1. UTaN2 [Pnma]: DFT-r2SCAN plasma frequency 1.81 eV, root-mean-square Fermi velocity 1.96 ×10⁵ m/s, product of electrical resistivity ρ and carrier mean free path λ 31.7 ×10⁻¹⁶ Ω m², ħω_p,min 1.47 eV, maximum plasma frequency 2.30 eV, resistivity–mean free path product along the best axis 20.5 ×10⁻¹⁶ Ω m²
2. 6R-PbI2 [R-3m]: r2SCAN+rVV10 shear modulus 6.5 GPa, E-modulus 16.9 GPa, Poisson ratio (ν) 0.30, ρ$_{calc}$ 5.99 g/cc, B 14.0 GPa, universal anisotropy index A^U 0.11; vs experimental value: PbI2 (CdI2 type, P-3m1): shear modulus = 6.59 GPa (298 K, Hill average of single-crystal elastic constants, Brillouin scattering), Poisson's ratio = 0.313 (298 K, Hill average from single-crystal constants, Brillouin scattering), bulk modulus = 14.71 GPa (298 K, isothermal, Hill average from single-crystal constants, Brillouin scattering); PbI2 (hexagonal, P-3m1): density = 6160 kg/m³ (298 K)
3. intermetallic MnFe$_2$Co$_3$ [P4/mmm]: DFT-PBEsol minimum optical phonon frequency ω$_{min}$ at the Γ point (imaginary modes negative) 154.9 cm-1
4. Gd$_3$(BO$_3$)$_2$F$_3$ [C2/c]: DFT-r2SCAN VB effective density of states at 300 K 8e+20 cm⁻³, splitting between the top valence band and the next same-spin band 0.02 eV, magnitude of the VBM offset between spin channels 0.02 eV
5. LaIn [Imma]: DFT-PBEsol formation energy from the elements -0.53 eV per atom
6. Ba2FeRuO6 [Fm-3m], at 300 K: r2SCAN+U phonon thermal conductivity (κ$_{ph}$) 5.8 W m⁻¹ K⁻¹, monoisotopic lattice thermal conductivity 5.8 W m⁻¹ K⁻¹, lattice thermal conductivity at a grain size of 100 nm 4.3 W m⁻¹ K⁻¹, phonon thermal diffusivity 2.2 mm²/s, volumetric specific heat at constant volume 2.65 MJ/(m³ K), C$_v$-weighted anharmonic phonon linewidth as % of frequency 2.7
7. thallium gold plutonium telluride (TlAuPuTe$_3$) [Cmcm]: r2SCAN+rVV10 hull distance 9 meV per atom, E$_{coh}$ per atom 3.61 eV per atom, ρ$_{calc}$ 9.27 g/cc
8. Ca3TeSe2 [P-3m1]: r2SCAN + SOC undoped conductivity σ along lattice vector a divided by scattering time τ at 900 K 0.00029 ×10¹⁸ per Ω m s, intrinsic electrical conductivity in the c direction divided by the relaxation time at 900 K 0.00018 ×10¹⁸ per Ω m s
9. beryllium copper gallium selenide (BeCuGaSe$_3$) [Cm]: PBEsol+D3(BJ) formation energy from the elements -0.50 eV per atom
10. ZnSiBiSb [I2$_1$2$_1$2$_1$]: DFT-r2SCAN average volume per atom 28.8 Å³ per atom
11. Tl$_2$AcSbS$_4$ [Imma]: r2SCAN+rVV10 average volume per atom 27.9 Å³ per atom
12. ilmenite-type ZnTiO$_3$, conduction electrons: HSE06 + SOC 300 K Seebeck coefficient when doped to 1e+18 carriers per cubic centimeter -799 μV/K, 300 K Seebeck coefficient when doped to 1e+19 carriers per cubic centimeter -600 μV/K, 300 K Seebeck coefficient when doped to 1e+20 carriers per cubic centimeter -402 μV/K, 300 K Seebeck coefficient when doped to 1e+21 carriers per cubic centimeter -205 μV/K
13. La3Pt4Ga4 [Immm], (001) surface, ending in LaPt2 over La: DFT-r2SCAN electron work function 3.55 eV
14. LaCuTeS [P2$_1$/c], electron trapped by its own lattice distortion: DFT-r2SCAN (remark: no self-trapped carrier was found) stabilisation energy of the self-trapped state 0.00 eV
15. C$_{12}$H$_{10}$Cl$_2$HgN$_2$O$_4$ [P$\bar{1}$], pressure: 2 GPa: r2SCAN+D3(BJ) m$_e$* 3.22 m_e
16. rubidium sulfide (Rb$_2$S$_5$) [P2$_1$2$_1$2$_1$]: r2SCAN+rVV10 K/μ 1.96, longitudinal wave speed c$_L$ 3.12 km s⁻¹, transverse sound velocity 1.72 km s⁻¹, average elastic wave velocity v$_m$ 1.92 km s⁻¹, Debye temp. 188 K, minimum lattice thermal conductivity κ$_{min}$ 0.40 W m⁻¹ K⁻¹
17. intermetallic Ag$_5$In$_2$Sn$_2$ [P$\bar{1}$]: DFT-r2SCAN unscreened free-electron (Drude) plasma energy 5.66 eV, minimum principal-axis bare plasma energy ħω_p,min 4.72 eV, energy of the lowest plasmon mode 10.00 eV, Q$_{LSP}$ (−ε′/ε″) at 633 nm 0.93, solar-weighted absorptance of an optically thick sample 21 %, visible light transmission (VLT) through a 10 nm film 16 %
18. Li$_2$EuGeS$_4$ [I$\bar{4}$2m]: r2SCAN and HSE06 (remark: signs depend on the cell's orientation) piezoelectric coefficient e14 -0.01 C/m2, piezoelectric coefficient e36 -0.42 C/m2
19. cadmium zinc tin antimonide (CdZnSn$_2$Sb$_4$) [I$\bar{4}$]: r2SCAN+rVV10 B$_0$ 47 GPa
20. yttrium vanadium oxide (Y$_2$V$_2$O$_7$) [P$\bar{1}$]: r2SCAN+U average second-order on-site IFC of Y atoms 226 N/m, average second-order on-site IFC of V atoms 559 N/m, average second-order on-site IFC of O atoms 204 N/m
21. intermetallic Ti$_3$NbZn [C2/m]: DFT-r2SCAN formation energy from the elements -0.06 eV per atom
22. L12 Pd$_3$Cu: DFT-r2SCAN minimum Pd–Cu interatomic distance 2.71 angstrom, nearest-neighbour Pd–Pd distance 2.71 angstrom
23. intermetallic ZrPt$_2$Cu [Pmmn]: DFT-r2SCAN formation energy from the elements -0.90 eV per atom
24. intermetallic VPd$_3$Pt [Cmcm]: DFT-r2SCAN density of states at the Fermi level 0.86 per eV per atom